Computed values

r²SCAN+U predicts that yttrium orthoborate (R-3c) has a cell volume V (hexagonal axes) of 356.4 Å³, a number of atoms in the cell of 30 and a volume per atom of 11.88 Å³.